DFT results

Formula & Symmetry & Case & Theory & Result & measured \\
\hline
Ti6C2N & P42/mnm & - & DFT-r2SCAN & phonon entropy at 50 K 3.6 J/(mol K); phonon entropy at 100 K 27.9 J/(mol K); phonon entropy at 200 K 97.2 J/(mol K); phonon entropy at 298 K 158.4 J/(mol K); phonon entropy at 600 K 293.4 J/(mol K); phonon entropy at 1000 K 403.2 J/(mol K) & - \\
VFeSb & P6$_3$/mmc & -3% uniaxial strain along [1-100] & PBEsol+DMFT & γ 17.523 mJ/(mol K²) & - \\
Zr$_4$Ir$_7$Ga$_6$ & Im$\bar{3}$m & - & DFT-r2SCAN & distance to the convex hull 5 meV/atom; cohesive energy 6.08 eV per atom; density of states at the Fermi level 0.81 per eV per atom; bare Sommerfeld coefficient 32.5 mJ/(mol K²); density 12.92 g cm⁻³; formation energy with SOC -0.807 eV per atom & - \\
CoAl4 & I4/m & - & PBEsol+DMFT & γ 6.865 mJ/(mol K²) & - \\
MgGa$_5$ & Cmmm & - & DFT-r2SCAN & distance to the convex hull 109 meV/atom; cohesive energy 2.62 eV per atom; density of states at the Fermi level 0.36 per eV per atom; bare Sommerfeld coefficient 5.04 mJ/(mol K²); density 5.77 g cm⁻³ & - \\
Cu$_4$Zn$_3$ & R$\bar{3}$ & - & DFT-r2SCAN & distance to the convex hull 9 meV/atom; cohesive energy 2.95 eV per atom; density of states at the Fermi level 0.25 per eV per atom; bare Sommerfeld coefficient 4.20 mJ/(mol K²); density 8.69 g cm⁻³ & - \\
Y$_2$Au$_3$Zn$_4$Ga & P$\bar{4}$m2 & - & DFT-r2SCAN & distance to the convex hull 53 meV/atom; cohesive energy 3.28 eV per atom; density of states at the Fermi level 0.44 per eV per atom; bare Sommerfeld coefficient 10.3 mJ/(mol K²); density 9.65 g cm⁻³; formation energy with SOC -0.575 eV per atom & - \\
MnAgZn$_6$ & P4/mmm & - & DFT-r2SCAN & distance to the convex hull 28 meV/atom; cohesive energy 1.91 eV per atom; density of states at the Fermi level 0.28 per eV per atom; bare Sommerfeld coefficient 5.28 mJ/(mol K²); density 8.02 g cm⁻³ & - \\
MgInGa$_2$ & Pmmn & - & DFT-r2SCAN & distance to the convex hull 109 meV/atom; cohesive energy 2.45 eV per atom; density of states at the Fermi level 0.38 per eV per atom; bare Sommerfeld coefficient 3.56 mJ/(mol K²); density 5.66 g cm⁻³ & - \\
ZrMoS4 & R3m & - & PBEsol+DMFT & γ 2.898 mJ/(mol K²) & - \\
Ca6HfO8 & Fm-3m & - & harmonic phonons in HSE06 (as a correction to r²SCAN's) & vibrational entropy at 298 K (HSE06) 300 J/(mol K); C$_V$ (298 K, harmonic, HSE06) 308 J/(mol K); upper-to-lower edge frequency ratio of the lowest phonon band gap (HSE06, 1 if no gap) 1.04; maximum HSE06 phonon frequency at Γ (no NAC) 625 cm⁻¹; frequency of the most unstable phonon mode in HSE06 (negative, or 0 if all modes are stable) 0 cm⁻¹; wavenumber of the lowest-lying q = 0 optical phonon at the HSE06 level (negative for an unstable mode) 119 cm⁻¹ & - \\
MoCr4Ga & F-43m & - & DFT-r2SCAN & distance to the convex hull 293 meV/atom; cohesive energy 3.52 eV per atom; density of states at the Fermi level 0.56 per eV per atom; bare Sommerfeld coefficient 7.86 mJ/(mol K²); density 8.19 g cm⁻³ & - \\
LiScPdAl & F$\bar{4}$3m & - & DFT-r2SCAN & distance to the convex hull 0.0 meV/atom; cohesive energy 4.00 eV per atom; density of states at the Fermi level 0.74 per eV per atom; bare Sommerfeld coefficient 6.96 mJ/(mol K²); density 4.81 g cm⁻³ & - \\
Nb$_5$Si$_3$ (pentaniobium trisilicide) & I4/mcm & - & DFT-r2SCAN & distance to the convex hull 44 meV/atom; cohesive energy 6.46 eV per atom; density of states at the Fermi level 0.47 per eV per atom; bare Sommerfeld coefficient 8.80 mJ/(mol K²); density 7.13 g cm⁻³ & density 7.13 g/cm³ (α, X-ray) \\
TiPt$_7$ & I4/mmm & - & PBEsol+DMFT & γ 17.744 mJ/(mol K²) & - \\
Y$_2$Ni$_3$PtGa$_4$ & P$\bar{4}$m2 & - & DFT-r2SCAN & distance to the convex hull 35 meV/atom; cohesive energy 4.64 eV per atom; density of states at the Fermi level 0.58 per eV per atom; bare Sommerfeld coefficient 13.8 mJ/(mol K²); density 8.36 g cm⁻³; formation energy with SOC -0.715 eV per atom & - \\
FeSi-type rhodium monogermanide (RhGe) & - & - & r²SCAN, harmonic, at constant volume & isochoric heat capacity at 298 K from r2SCAN harmonic lattice dynamics 47.0 J/(mol K) & - \\
Mo$_3$Cr$_{13}$ & Amm2 & - & DFT-r2SCAN & distance to the convex hull 85 meV/atom; cohesive energy 3.80 eV per atom; density of states at the Fermi level 0.19 per eV per atom; bare Sommerfeld coefficient 7.0 mJ/(mol K²); density 7.42 g cm⁻³ & - \\
Pd$_5$Se & C2/m & - & PBEsol+DMFT & γ 12.876 mJ/(mol K²) & - \\
LaPdNiZn & R3m & - & PBEsol+DMFT & γ 5.628 mJ/(mol K²) & - \\
HgBiSb & C2/m & - & r²SCAN+rVV10 & distance to the convex hull 61 meV/atom; cohesive energy 1.98 eV per atom; density of states at the Fermi level 0.22 per eV per atom; bare Sommerfeld coefficient 1.56 mJ/(mol K²); density 9.72 g cm⁻³; formation energy with SOC 0.072 eV per atom & - \\
iridarsenite (iridium diarsenide) (IrAs2) & - & - & DFT-r2SCAN & phonon entropy at 50 K 4.8 J/(mol K); phonon entropy at 100 K 22.8 J/(mol K); phonon entropy at 200 K 59.1 J/(mol K); phonon entropy at 298 K 85.2 J/(mol K); phonon entropy at 600 K 135.3 J/(mol K); phonon entropy at 1000 K 173.1 J/(mol K) & - \\
Ag2HgGeSe2S2 & C2 & temperature: 300 & self-consistent phonons (a learned potential corrected by r²SCAN, on DFT's structure as the potential relaxed it when warm) & vibrational contribution to the free energy at 300 K by SCPH with an interatomic potential corrected to the r2SCAN level -49.7 meV/atom; SCPH phonon entropy S$_{ph}$(300 K) from an ML potential with an r²SCAN correction 335.2 J/(mol K); onset temperature of phonon stability (SCPH, ML potential corrected to r²SCAN) 0.0 K; lattice anharmonicity σ at 300 K (SCPH with an r²SCAN-corrected force field, zero-point effects omitted) 0.34 & - \\
Nb$_2$WCo$_9$ & P4/mmm & - & DFT-r2SCAN & distance to the convex hull 82 meV/atom; cohesive energy 5.24 eV per atom; density of states at the Fermi level 0.45 per eV per atom; bare Sommerfeld coefficient 12.8 mJ/(mol K²); density 10.66 g cm⁻³; formation energy with SOC 0.039 eV per atom & - \\